Crystal	Space group	Method	Formation energy [eV per atom]
Na2LiVO4	I-4	r2SCAN	-2.40